Computed values

| Crystal | Symmetry | System | Method | Remark | γ_surf [J/m²] |
|---|---|---|---|---|---|
| β-CoGa | - | (1 1 0) slab | DFT (r2SCAN) | - | 1.60 |
| Hf2Ni2Sn | P4_2/mnm, #136 | (1 0 1) slab, non-spin-polarized | DFT (r2SCAN) | - | 1.80 |
| Nb4Ni2C | Fd-3m, #227 | (1 1 0) slab, non-spin-polarized | DFT (r2SCAN) | - | 2.88 |
| V2Ru3Ge2 | R3m, #160 | (11-20) slab, 4.1 Å thick film | r2SCAN+SOC | doubtful: it includes the strain energy of another functional's geometry | 2.12 |